Simulation summary

r2SCAN+rVV10 gives amorphous Sn0.66Ga0.34O1.83 (remark: a learned potential made the glass; this method failed its lab check; its conductivities tend to be low) an Allen-Feldman thermal conductivity at 300 K of 0.806 W/mK and a thermal diffusivity at 300 K of 0.327 mm²/s.
r2SCAN+rVV10 predicts that amorphous Ge0.35Te0.34S0.31 (remark: a learned potential made the glass; this method failed its lab check; its conductivities tend to be low) has an Allen-Feldman thermal conductivity at 300 K of 0.146 W/mK and a thermal diffusivity at 300 K of 0.114 mm²/s.